Computed values

Task: estimate the r2SCAN meta-GGA result for AlNbTi4 [Cmcm].
Answer: orbital-resolved DOS at E_F for Ti 3d (eV⁻¹ per Ti atom) 0.40, orbital-resolved DOS at E_F for Nb 4d (eV⁻¹ per Nb atom) 0.34 and orbital-resolved DOS at E_F for Al 3p (eV⁻¹ per Al atom) 0.17

Q: What does r2SCAN+rVV10 give for copper antimony ditelluride (CuSbTe2) [Pnma]?
A: The atomic volume is 28.6 Å^3/atom.

Task: estimate the r2SCAN meta-GGA result for YCu2Zn2 [I4/mmm].
Answer: real relative permittivity (n² − k²) at 633 nm -14 and ε″(633 nm) 7.6

Q: What does r2SCAN+DMFT at 600 K with a fixed double counting give for Co2Pd3Ge3 [P63/mcm] (double counting: fixed, bands: r2scan, kelvin: 600)?
A: The relative DMFT spectral weight of the magnetic ions at the poorer gap edge (taken as 0 for no gap or a gap set by a wide band) is 0.00 %.

Q: What does r2SCAN+rVV10 with HSE06 band edges give for the 2D heterostructure MoSSe/platinum disulfide (remark: this method failed a lab check: barrier for holes)?
A: The valence band lineup (PtS2 measured from MoSSe) is -1.24 eV.

Task: estimate the r2SCAN meta-GGA result for the neutral zinc vacancy (V_Zn) (site 4 of 4) in ordered Mg0.125Zn0.875O [C2] (32-atom cell).
Answer: net spin magnetic moment per cell 2 Bohr magnetons and largest local magnetic moment (spin contribution) 0.317 Bohr magnetons

Task: estimate the r2SCAN meta-GGA result for CuNi8B2 [C2/m].
Answer: magnetization 0.085 T and degree of spin polarisation at the Fermi energy -41 %

Task: estimate the r2SCAN shifted to the HSE06 gap result for CsCl-type strontium sulfide.
Answer: RI (long-wavelength limit) 2.27, high-frequency dielectric constant 5.16, real refractive index (589 nm) 2.39, Abbe number V_d 13, direct absorption edge (α = 1 μm⁻¹) 3.09 eV and calculated optical absorption onset relative to E_g 0.36 eV
When SrS (B1, Fm-3m) is measured, the refractive index is 2.107 (at 589 nm). When SrS (rock-salt, Fm-3m) is measured, the electronic permittivity is 4.4.

Q: What does r2SCAN+U give for Na3Ni(CO3)(PO4) [P21/m]?
A: The elastic stiffness C11 is 118 GPa, the elastic stiffness C12 is 29.6 GPa, the elastic stiffness C13 is 53.0 GPa, the elastic stiffness C22 is 132 GPa, the elastic stiffness C23 is 56.3 GPa and the elastic stiffness C33 is 163 GPa.

Q: What does r2SCAN+rVV10 with HSE06 band edges give for Pm-3m ScPd3(110) on P63/mmc CaIn2P2(10-10) (remark: this method failed a lab check: a barrier's change between two metals on one substrate)?
A: The n-type barrier height is 1.28 eV and the p-type barrier height is -0.14 eV.

Q: What does HSE06 hybrid DFT give for Fe2TlBr6Cl2 [P-3]?
A: The largest sphere-integrated Fe moment magnitude is 3.82 Bohr magnetons, the largest sphere-integrated Tl moment magnitude is 0.23 Bohr magnetons and the largest sphere-integrated Cl moment magnitude is 0.19 Bohr magnetons.

Q: What does r2SCAN+rVV10 give for C13H14O4 [P-1]?
A: The modulus of elasticity in shear is 4.6 GPa, the E is 12.6 GPa, the lateral contraction ratio ν is 0.35, the ρ is 1.33 g/cm^3, the B is 13.4 GPa and the A^U is 3.3.